DFT results

## DyBi2O4Br (P4/mmm)
r2SCAN+rVV10 results
unit-cell volume: 136.9 Å³
number of formula units Z: 1
volume per atom: 17.11 Å³

## indium aluminum gallium sulfide In<sub>2</sub>AlGaS<sub>6</sub> (P-6m2, No. 187)
PBEsol results
unit cell volume (10 atoms): 206.5 Å³

## tetragonal diiron boride
r2SCAN results
unit cell volume (Z = 4): 109.8 Å³

## Li<sub>2</sub>Ca<sub>2</sub>STeF<sub>2</sub> (P4mm, No. 99)
vdW-DF3-opt1 results
cell volume V (8 atoms): 138.2 Å³

## intermetallic Sr<sub>2</sub>Pd<sub>2</sub>In (C2/c, No. 15)
PBE results
conventional cell volume: 527.0 Å³
number of formula units Z: 4
volume per atom: 26.35 Å³

## intermetallic FeCoPtNi (Pmmm, No. 47)
PET-OMat-S (machine-learned potential) results
unit-cell volume: 49.56 Å³
number of formula units Z: 1

## intermetallic BaPd (R-3m, No. 166)
HSE06 results
conventional cell volume (hexagonal axes): 470.9 Å³
number of atoms in the cell: 12

## ordered GaP<sub>0.2</sub>As<sub>0.8</sub> (R3m, No. 160)
PBEsol results
conventional cell volume (hexagonal axes, 30 atoms): 664.1 Å³

## thallium(III) phosphate (TlPO<sub>4</sub>) (I-4, No. 82)
WC results
volume of the conventional unit cell: 194.9 Å³
number of atoms in the cell: 12
volume per atom: 16.24 Å³

## intermetallic Ti<sub>3</sub>Mo<sub>3</sub>PtAl (R3, No. 146)
r2SCAN results
unit cell volume (hexagonal axes, 24 atoms): 373.6 Å³
volume per atom: 15.57 Å³

## intermetallic Mn<sub>2</sub>Fe<sub>2</sub>Co (C2/m, No. 12)
PBEsol results
cell volume V (10 atoms): 107.2 Å³
volume per atom: 10.72 Å³

## rock-salt InN (Fm-3m)
MACE-MPA-0 (machine-learned potential) results
unit cell volume: 103.4 Å³
number of formula units Z: 4
volume per atom: 12.93 Å³

## intermetallic CoFe (R-3m, No. 166)
MEAM (force field) results
volume of the unit cell (hexagonal axes): 69.41 Å³
number of atoms in the cell: 6
volume per atom: 11.57 Å³

## stishovite (SiO2) (P42/mnm)
PET-MAD-S 1.6 (machine-learned potential) results
volume of the unit cell: 46.75 Å³
number of atoms in the cell: 6
volume per atom: 7.792 Å³

## intermetallic Ti<sub>2</sub>GaAl (Pmmm, No. 47)
PET-OMat-S (machine-learned potential) results
conventional cell volume: 63.90 Å³
number of formula units Z: 1

## GaHg<sub>2</sub>CuTe<sub>2</sub>SeS (P1, No. 1)
LDA results
unit cell volume: 209.0 Å³
number of formula units Z: 1
volume per atom: 26.13 Å³